Formula & Symmetry & System & Method & Result \\
\hline
ZnSnSSe & Cm & - & r²SCAN & average electron effective mass 0.57 m₀ \\
Na$_{2}$ZnGe$_{2}$S$_{6}$ & Cc & - & r²SCAN & slope of E$_{g}$ versus pressure -8.3 meV/GPa; calculated bandgap volume deformation potential α$_{V}$ 0.20 eV; bulk modulus 23.4 GPa \\
LaAuSnTe$_{3}$ & Cmcm & Mössbauer hyperfine parameters of 119Sn & r2SCAN+rVV10 & Sn isomer shift relative to CaSnO$_{3}$ or SnO$_{2}$ 3.69 mm/s; tin quadrupole splitting Δ -0.40 mm/s; Sn-site V$_{zz}$ 4.43 ×10²¹ V/m²; tin electric field gradient (EFG) asymmetry parameter 0.76 \\
fcc Cu (100) with a L10 NbIr (110) overlayer & - & - & r2SCAN+rVV10 & work of separation per unit area 3.98 J/m^2; d$_{min}$ (film–substrate) 2.49 Å; Φ(film) − Φ(substrate) 0.0709 eV \\